Computed values

We ran DFT-HSE06 on C13H13CuKN2O3S (P-1) and found that its largest sphere-integrated Cu moment magnitude is 0.71 μB.
When KCuPdS5 (P21/m) is calculated with DFT-r2SCAN, the abs(C_Q) for Cu is 12.4 MHz and the frequency of the uppermost Cu NQR line is 6.19 MHz.
When La on Sr's site in BaSrCu2Se2F2 (P4mm) is calculated with r2SCAN with HSE06 band edges (remark: further charges may be stable), the number of unpaired spins in charge state +1 is 0.00 and the number of unpaired spins in charge state 0 is 1.
We ran r2SCAN+D4 on the AgTe(01-13) surface (P-3m1) and found that its workfunction is 4.97 eV.
We ran DFT (LDA) on SrMoFeP2 (I-4m2) (120° spin spiral) and found that its calculated bandgap energy is 0.00 eV.
When SrAg5 (0001) (P6/mmm) on Ag2ZnSnS4 (103) (I-42m) is calculated with r2SCAN+rVV10 (remark: this method failed a lab check: work of separation), the work of separation W_sep is 1.46 J/m².
We ran r2SCAN+rVV10 with HSE06 band edges on Al on In's site in InAl4Sb5 (Imm2) (in the growth that favours it most) and found that its E_form at the VBM (q = 0) is 0.00 eV.
When tetragonal LiYO2 is calculated with DFT-r2SCAN, the r2SCAN-calculated ε_inf is 3.53.
When MgAu12Zn6 (R-3) is calculated with DFT-r2SCAN, the calculated band gap in the presence of spin-orbit coupling is 0.00 eV.
We ran DFT-r2SCAN on V3Cr2Ru (P4/mmm) and found that its average spin moment per Cr atom including induced moments is 1.32 μB.
We ran r2SCAN+rVV10 on RbDy2CuSe4 (Cmcm) and found that its first moment of the normalized rubidium partial phonon density of states is 91 cm^-1, its first moment of the normalized dysprosium partial phonon density of states is 100 cm^-1, its first moment of the normalized copper partial phonon density of states is 119 cm^-1 and its first moment of the normalized selenium partial phonon density of states is 143 cm^-1.
When the (100) surface of HfWO4 (Cmmm) (10.2 Å film) is calculated with DFT-r2SCAN, the surface energy is 1.20 J/m².
When WCo (Pm-3m) is calculated with PBEsol+DMFT (remark: not the ground state), the largest persistent d-electron local moment in the paramagnet is 0.804 μB, the largest instantaneous d-shell magnetic moment is 1.589 μB and the quasiparticle mass renormalization is 1.860.
When C21H14NOP (P21) is calculated with DFT-HSE06, the calculated bandgap energy is 3.06 eV.
When Ca2TiIr4Si3 (P-4m2) is calculated with DFT-r2SCAN, the lightness in the CIE L*a*b* color space is 75, the CIELAB a* is 3, the CIELAB yellow-blue coordinate b* is 5 and the chroma C* is 6.
When the LaCuSb2(103) surface (I4/mmm) is calculated with DFT-r2SCAN, the surface energy is 0.84 J/m².